Simulation summary

## X2-LSO
r2SCAN meta-GGA results
unit cell volume (Z = 8): 819.2 Å³
volume per atom: 12.80 Å³

## ZrSe (space group P63/mmc)
DFT (PBE) results
unit cell volume (4 atoms): 80.24 Å³
volume per atom: 20.06 Å³

## As$_{2}$In$_{4}$NP (space group P3m1)
r2SCAN meta-GGA results
unit cell volume (Z = 1): 194.9 Å³

## N$_{2}$OSrW (space group Pna2$_{1}$)
rev-vdW-DF2 results
unit cell volume: 259.6 Å³
number of atoms in the cell: 20

## Zr4VMo5Ir2 (space group Amm2)
PET-OMAD-S (machine-learned potential) results
unit cell volume: 410.0 Å³
number of formula units Z: 2

## Al$_{2}$CoRu (space group Fm-3m)
r2SCAN meta-GGA results
unit cell volume: 198.2 Å³
number of atoms in the cell: 16

## Co$_{2}$FePt$_{5}$ (space group Cm)
r2SCAN meta-GGA results
unit cell volume (Z = 4): 452.2 Å³

## Mg$_{3}$O$_{4}$Ti (space group P2/c)
r2SCAN meta-GGA results
unit cell volume: 153.6 Å³
number of atoms in the cell: 16

## Mo6PbS8 (space group R-3)
GFN1-xTB (tight binding) results
unit cell volume (hexagonal axes): 892.4 Å³
number of formula units Z: 3

## 3R-MoSe2 (space group R3m)
rev-vdW-DF2 results
unit cell volume (hexagonal axes, 9 atoms): 184.3 Å³
volume per atom: 20.47 Å³

## HgTh2N2 (space group I4/mmm)
r2SCAN meta-GGA results
unit cell volume (10 atoms): 217.1 Å³
volume per atom: 21.71 Å³

## GeHfSi$_{3}$Ti$_{3}$ (space group Pm)
DFT-LDA results
unit cell volume: 120.6 Å³
number of formula units Z: 1